Computed values

r2SCAN+rVV10 gives La₇SbAs₅ (space group Cmcm, no. 63) a cell volume (Z = 4) of 1618 Å³.

r2SCAN predicts that calcite (calcium carbonate) has a cell volume (hexagonal axes) of 370.3 Å³ and a number of atoms in the cell of 30.